First-principles data

compound & symmetry & functional & result \\
\hline
AlMoWTi & F-43m & PBEsol & unit cell volume 245.1 Å³; number of atoms in the cell 16 \\
HfGeTe$_{4}$ & Cmc2$_{1}$ & HSE06+D3 & unit cell volume 651.6 Å³; number of atoms in the cell 24 \\
Co$_{8}$GeSi$_{3}$ & Pm & PET-OMat-S (machine-learned potential) & unit cell volume 130.6 Å³; number of formula units Z 1 \\
14H-SiC & P3m1 & PET-OMat-S (machine-learned potential) & unit cell volume 293.6 Å³; number of atoms in the cell 28; volume per atom 10.48 Å³ \\
NiIn$_{2}$ & I4/mcm & PBE & unit cell volume (12 atoms) 229.7 Å³; volume per atom 19.14 Å³ \\
Ga$_{4}$In$_{3}$PAs$_{6}$ & Cm & SevenNet-l3i5+D3(BJ) (machine-learned potential) & unit cell volume (28 atoms) 694.2 Å³ \\
CN & P6$_{3}$mc & MS-PBEl & unit cell volume 25.63 Å³; number of atoms in the cell 4 \\
C$_{4}$H$_{6}$S$_{2}$ & Fdd2 & rVV10 & unit cell volume (96 atoms) 1159 Å³; volume per atom 12.08 Å³ \\
WSi & P-6m2 & PET-OMat-S (machine-learned potential) & unit cell volume (2 atoms) 29.80 Å³ \\
PdRb$_{2}$Te$_{2}$ & Immm & PET-OMat-S (machine-learned potential) & unit cell volume 363.2 Å³; number of formula units Z 2 \\
Hf3Ta4Pd & P4/mmm & r2SCAN & unit cell volume 151.4 Å³; number of formula units Z 1; volume per atom 18.93 Å³ \\
Sc3In3TiSe8 & R-3m & BEEF-vdW & unit cell volume (hexagonal axes, 45 atoms) 1225 Å³; volume per atom 27.21 Å³ \\
CsAsTeO$_{6}$ & P4$_{1}$22 & r2SCAN & unit cell volume 481.3 Å³; number of atoms in the cell 36 \\
Al8P2N3Sb3 & P3m1 & MACE-MPA-0 (machine-learned potential) & unit cell volume 299.4 Å³; number of formula units Z 1 \\
CuIr$_{2}$ & I4/mmm & PBEsol & unit cell volume (6 atoms) 80.11 Å³ \\
SnNiCu$_{2}$ & P4/mmm & MACE-MPA-0 (machine-learned potential) & unit cell volume (4 atoms) 55.42 Å³ \\
VLa$_{6}$N & Cmcm & r2SCAN & unit cell volume 2024 Å³; number of atoms in the cell 64; volume per atom 31.63 Å³ \\
Mo$_{4}$Nb$_{3}$Ta & Pmmm & HISS & unit cell volume 131.2 Å³; number of formula units Z 1 \\
NiPt$_{2}$W & I4/mmm & EAM (force field) & unit cell volume (8 atoms) 116.0 Å³ \\
VS$_{2}$IBr & P-1 & vdW-DF3-opt2 & unit cell volume 245.4 Å³; number of formula units Z 2 \\
Ni$_{2}$CsB$_{2}$ & Cmcm & r2SCAN & unit cell volume 367.8 Å³; number of formula units Z 4 \\
TiO$_{2}$ & I4/mmm & r²SCANh & unit cell volume 282.0 Å³; number of atoms in the cell 24 \\
Sc$_{2}$YS$_{3}$ & Immm & r2SCAN & unit cell volume 226.3 Å³; number of atoms in the cell 12; volume per atom 18.86 Å³ \\
ZrTe & P4/nmm & HSE06 & unit cell volume 101.1 Å³; number of atoms in the cell 4 \\